DFT results

Task: estimate the TM result for PbSiCSn [R3m].
Answer: conventional cell volume (hexagonal axes, 12 atoms) 258.7 Å³

Task: estimate the AM05 result for InCsF3 [Fm-3m].
Answer: conventional cell volume 841.1 Å³ and number of formula units Z 8

Q: What does PET-OMat-S (machine-learned potential) give for V2Ti4ZrN7 [R3m]?
A: The conventional cell volume (hexagonal axes) is 408.3 Å³, the number of formula units Z is 3 and the volume per atom is 9.722 Å³.

Task: estimate the r2SCAN+SOC result for Al3ZnRu2 [Cmmm].
Answer: conventional cell volume (12 atoms) 162.4 Å³

Task: estimate the r2SCAN result for Mo3Mg2O8 [R3m].
Answer: conventional cell volume (hexagonal axes) 442.3 Å³, number of formula units Z 3 and volume per atom 11.34 Å³

Q: What does GFN1-xTB (tight binding) give for AlGaIn4N6 [P3m1]?
A: The conventional cell volume (Z = 1) is 188.4 Å³ and the volume per atom is 15.70 Å³.

Task: estimate the MS-PBEl result for rubidium uranate (Rb2UO4) [Cmmm].
Answer: conventional cell volume (Z = 2) 346.4 Å³

Q: What does MACE-MPA-0+D3(BJ) (machine-learned potential) give for GaInSb2 [Pmn2_1]?
A: The conventional cell volume is 252.1 Å³ and the number of formula units Z is 2.

Q: What does MACE-MPA-0 (machine-learned potential) give for CsRb3Na2As2 [P3m1]?
A: The conventional cell volume is 309.4 Å³ and the number of formula units Z is 1.

Task: estimate the r2SCAN+rVV10 result for Bi3Se2S2Cl [C2/m].
Answer: conventional cell volume (16 atoms) 414.7 Å³

Task: estimate the r2SCAN+rVV10 result for Ba5Sb3F [I4/mcm].
Answer: conventional cell volume 1360 Å³ and number of atoms in the cell 36

Q: What does optB86b-vdW give for Al4Cu3Rh [P4/mmm]?
A: The conventional cell volume is 105.9 Å³ and the number of atoms in the cell is 8.

Task: estimate the r2SCAN result for W3V [Fm-3m].
Answer: conventional cell volume 243.5 Å³ and number of atoms in the cell 16

Task: estimate the LDA result for Ru2SbS [Pmm2].
Answer: conventional cell volume (Z = 1) 63.74 Å³

Q: What does r2SCAN give for NiMnCa2Si2 [P4/nmm]?
A: The conventional cell volume (Z = 2) is 234.1 Å³ and the volume per atom is 19.51 Å³.

Task: estimate the r2SCAN result for hexagonal lanthana [P-3m1].
Answer: conventional cell volume (5 atoms) 82.16 Å³